DFT results

r2SCAN meta-GGA run on V3Cr4Mn (P4/mmm) finished: ΔEf = -0.01 eV/atom
AM05 run on BeHg3Te4 (P3m1) (remark: doubtful: it includes the strain energy of another functional's geometry) finished: ΔEf = -0.14 eV/atom
r2SCAN+rVV10 run on Ba2CdS3 (Pnma) finished: ΔEf = -1.94 eV/atom
r2SCAN meta-GGA run on ZrTi2Pd4Sb4 (I-42m) finished: ΔEf = -0.72 eV/atom
r2SCAN+rVV10 run on C4H17B11 (P21/m) finished: ΔEf = -0.10 eV/atom
r2SCAN+rVV10 run on K2AgCdBr5 (Cmc21) finished: ΔEf = -1.31 eV/atom
r2SCAN meta-GGA run on CuNiMg2 (Fm-3m) finished: ΔEf = -0.07 eV/atom
r2SCAN meta-GGA run on CaCo4O8 (F-43m), no spin finished: ΔEf = -1.42 eV/atom